trigonal RuCu3Al6 intermetallic [P3m1], Pb on the Al site (PbAl) (site 1 of 6), 1/18 substitution / HSE (remark: doubtful: it includes the strain energy of another functional's geometry) / substitution energy 1.6 eV